At the r2SCAN+rVV10 level, Ba$_{2}$Cd$_{2}$Sb$_{3}$ (No. 12) shows an electron DOS effective mass of 0.51 m_0, an effective density of states for electrons at T = 300 K of 9.1e+18 cm^-3, an energy separation between the two lowest conduction bands of 0.27 eV, a hole eff. mass of 0.33 m_0, a DOS effective mass m*$_{DOS}$ (holes) of 0.81 m_0 and a valence-band effective DOS at 300 K of 1.8e+19 cm^-3.